DFT results

PET-MAD-S 1.6 (machine-learned potential) predicts that ZnGa2S4 [Aem2] has a cell volume (Z = 4) of 587.9 Å³.
PBE predicts that tetragonal BaPt2Cd2 [#139] has a cell volume of 244.6 Å³ and a number of formula units Z of 2.
r2SCAN+rVV10 predicts that monoclinic Rb3NdHo2Te6 [#12] has a cell volume (Z = 2) of 891.6 Å³ and a volume per atom of 37.15 Å³.
r2SCAN+rVV10 gives rhombohedral Ag6InCl12 [#148] a cell volume (hexagonal axes) of 1333 Å³, a number of formula units Z of 3 and a volume per atom of 23.38 Å³.